First-principles data

| formula | space group | functional | result |
|---|---|---|---|
| W2Al5 | P4/mbm | r²SCAN | volume of the unit cell 226.8 Å³; number of atoms in the cell 14 |
| rhombohedral MnRuRhGa | R3m | SevenNet-l3i5 (machine-learned potential) | volume of the unit cell (hexagonal axes, Z = 3) 165.4 Å³ |
| Ga2Te5 | I4/m | AM05 | volume of the unit cell (14 atoms) 437.7 Å³ |
| rhombohedral Ag₂RuBr₆ | R3̄ | r2SCAN+rVV10 | volume of the unit cell (hexagonal axes, 27 atoms) 703.7 Å³ |
| tetragonal ScRh₂Cu | P4/mmm | r²SCAN | volume of the unit cell 57.44 Å³; number of formula units Z 1 |
| orthorhombic NaPtB | Pbam | GGA-PBEsol | volume of the unit cell (12 atoms) 182.0 Å³ |
| trigonal Hf₂TiAl₃C₂ | P3m1 | PET-OMat-S (machine-learned potential) | volume of the unit cell 120.1 Å³; number of atoms in the cell 8 |
| rhombohedral Sr₄MnTe₅ | R3̄m | r²SCAN | volume of the unit cell (hexagonal axes, Z = 6) 2212 Å³ |
| orthorhombic Ti₂W | Cmcm | OFR2 | volume of the unit cell 195.1 Å³; number of formula units Z 4 |
| trigonal In₃GaN₂As₂ | P3m1 | vdW-DF | volume of the unit cell 180.1 Å³; number of atoms in the cell 8 |
| monoclinic Sr₂Ru₂Ga₂C | C2/m | r²SCAN | volume of the unit cell 290.6 Å³; number of formula units Z 2 |
| rhombohedral AgMgF₃ | R3̄c | r²SCAN | volume of the unit cell (hexagonal axes) 357.3 Å³; number of formula units Z 6; volume per atom 11.91 Å³ |